* antiperovskite InY3C: DFT (r2SCAN) states at the Fermi level per eV per atom of its element (Y 4d) 0.096, states at the Fermi level per eV per atom of its element (In 5s) 0.001, states at the Fermi level per eV per atom of its element (In 5p) 0.031, states at the Fermi level per eV per atom of its element (C 2p) 0.005
* PtUGe (Pnma, No. 62): DFT (r2SCAN) states at the Fermi level per eV per atom of its element (U 6d) 0.22, states at the Fermi level per eV per atom of its element (U 5f) 1.11, states at the Fermi level per eV per atom of its element (Pt 5d) 0.15, states at the Fermi level per eV per atom of its element (Ge 4s) 0.010, states at the Fermi level per eV per atom of its element (Ge 4p) 0.15
* BaAlSi (P63/mmc): DFT (r2SCAN) states at the Fermi level per eV per atom of its element (Ba 5d) 0.77, states at the Fermi level per eV per atom of its element (Al 3p) 0.33, states at the Fermi level per eV per atom of its element (Si 3p) 0.17
* Ga7Sr2Si (P-4m2, No. 115): DFT (r2SCAN) states at the Fermi level per eV per atom of its element (Sr 4d) 0.12, states at the Fermi level per eV per atom of its element (Ga 4s) 0.040, states at the Fermi level per eV per atom of its element (Ga 4p) 0.16, states at the Fermi level per eV per atom of its element (Si 3p) 0.20